{"formula": "rhombohedral Br6SrTh", "sg": "R-3", "xc": "DFT (PBEsol)", "unit cell volume (hexagonal axes, 24 atoms) [Å³]": 877.8}
{"formula": "monoclinic Sn2TiW", "sg": "P21/m", "xc": "DFT (r2SCAN)", "unit-cell volume (8 atoms) [Å³]": 163.1}